Q: What does DFT (r2SCAN) give for Co$_{2}$NiMg$_{2}$Se$_{5}$ (P$\bar{4}$m2, No. 115)?
A: The unit-cell volume (Z = 2) is 466.0 Å³ and the volume per atom is 23.30 Å³.

Q: What does DFT (LDA) give for Zr$_{4}$CSb$_{4}$ (I4/mmm, No. 139)?
A: The conventional cell volume (18 atoms) is 526.3 Å³.

Q: What does PET-OMat-S (machine-learned potential) give for ordered MgSn$_{0.5}$Si$_{0.5}$N$_{2}$ (I$\bar{4}$2m, No. 121)?
A: The unit cell volume (16 atoms) is 198.5 Å³.

Q: What does rSCAN give for SnGeSi2O8 (P1)?
A: The unit cell volume is 200.0 Å³, the number of atoms in the cell is 12 and the volume per atom is 16.67 Å³.

Q: What does vdW-DF2 give for grossite (monocalcium dialuminate)?
A: The cell volume is 627.8 Å³ and the number of formula units Z is 4.

Task: estimate the r2SCAN+rVV10 result for Sn$_{2}$SrP$_{2}$ (R$\bar{3}$m, No. 166).
Answer: cell volume (hexagonal axes) 386.1 Å³ and number of formula units Z 3

Q: What does r2SCAN+rVV10 give for Rb3BiBr6 (R-3)?
A: The conventional cell volume (hexagonal axes) is 1222 Å³, the number of atoms in the cell is 30 and the volume per atom is 40.74 Å³.

Task: estimate the DFT-PBEsol result for ordered MgHfPt$_{2}$Sb$_{0.5}$As$_{1.5}$ (C2, No. 5).
Answer: cell volume V (24 atoms) 465.7 Å³

Q: What does DFT-PBE give for Bi$_{2}$LiKO$_{6}$ (R32, No. 155)?
A: The unit cell volume (hexagonal axes) is 443.1 Å³ and the number of formula units Z is 3.

Task: estimate the OFR2 result for ordered Sr$_{0.75}$Ca$_{0.25}$Se$_{2}$ (P2, No. 3).
Answer: unit cell volume (12 atoms) 329.3 Å³

Q: What does hybrid DFT (HSE06) give for Mn3WO6 (R-3)?
A: The cell volume V (hexagonal axes, Z = 6) is 713.4 Å³.

Task: estimate the OFR2 result for VAl$_{3}$Fe$_{6}$Si$_{2}$ (Cmmm, No. 65).
Answer: volume of the conventional unit cell (Z = 2) 261.8 Å³

Q: What does DFT-PBE give for zinc orthosilicate phase II?
A: The unit-cell volume is 330.7 Å³ and the number of formula units Z is 4.

Task: estimate the revTPSS result for Ga$_{6}$Cu$_{3}$Co (P3m1, No. 156).
Answer: volume of the conventional unit cell (Z = 1) 141.7 Å³

Q: What does DFT (LDA) give for CuBSi (P63/mmc)?
A: The unit-cell volume (6 atoms) is 68.12 Å³.

Task: estimate the DFT (r2SCAN) result for Fe$_{3}$Ru$_{3}$TiHf$_{2}$Ge$_{3}$ (Imm2, No. 44).
Answer: volume of the unit cell (24 atoms) 329.5 Å³

Task: estimate the DFT (r2SCAN) result for α-niobium hemicarbide (Pnma, No. 62).
Answer: unit cell volume 169.0 Å³ and number of formula units Z 4

Task: estimate the DFT-PBEsol result for TiAg3 (Pmmn).
Answer: conventional cell volume (Z = 2) 130.9 Å³

Q: What does DFT-PBEsol give for ZnSrGeO$_{4}$ (I$\bar{4}$, No. 82)?
A: The unit-cell volume (Z = 2) is 199.2 Å³.

Task: estimate the r2SCAN+rVV10 result for ordered MoTe$_{1.4}$Se$_{0.6}$ (R3m, No. 160).
Answer: volume of the conventional unit cell (hexagonal axes, 45 atoms) 1084 Å³

Task: estimate the DFT (r2SCAN) result for ZnCoB (C2/m, No. 12).
Answer: conventional cell volume (96 atoms) 948.5 Å³

Task: estimate the DFT (r2SCAN) result for LiNbO3-type magnesium titanium trioxide.
Answer: unit cell volume (hexagonal axes) 305.8 Å³, number of atoms in the cell 30 and volume per atom 10.19 Å³

Q: What does DFT (r2SCAN) give for IrYLa$_{4}$Sb$_{2}$ (Pnma, No. 62)?
A: The conventional cell volume is 977.0 Å³ and the number of atoms in the cell is 32.

Task: estimate the PET-OMAD-S (machine-learned potential) result for hcp elemental potassium (P6$_{3}$/mmc, No. 194).
Answer: unit cell volume 142.0 Å³ and number of atoms in the cell 2

Q: What does RPBE give for ordered InAs$_{0.25}$P$_{0.75}$ (P$\bar{4}$3m, No. 215)?
A: The cell volume V (8 atoms) is 226.1 Å³ and the volume per atom is 28.26 Å³.

Q: What does DFT-PBEsol give for CrV$_{2}$Nb$_{3}$ (Cmmm, No. 65)?
A: The unit cell volume is 179.6 Å³ and the number of formula units Z is 2.

Q: What does DFT (r2SCAN) give for ordered In$_{0.75}$Ga$_{0.25}$N (P6$_{3}$mc, No. 186)?
A: The volume of the unit cell (16 atoms) is 230.9 Å³.

Q: What does r2SCAN+rVV10 give for Bi3OSe3 (P63/m)?
A: The unit cell volume (14 atoms) is 392.6 Å³.

Task: estimate the PBE+U result for ScV3CdO8 (Cmc21).
Answer: conventional cell volume 631.8 Å³ and number of formula units Z 4

Q: What does SOGGA11 give for Ga$_{2}$Sr$_{4}$SiGeN$_{2}$ (Pm, No. 6)?
A: The volume of the unit cell is 246.1 Å³, the number of formula units Z is 1 and the volume per atom is 24.61 Å³.

Q: What does PET-OMat-S (machine-learned potential) give for fcc nickel?
A: The cell volume V (4 atoms) is 43.06 Å³ and the volume per atom is 10.76 Å³.

Q: What does r2SCAN+rVV10 give for LaCeGeI2 (P3m1, #156)?
A: The unit cell volume (Z = 1) is 185.2 Å³.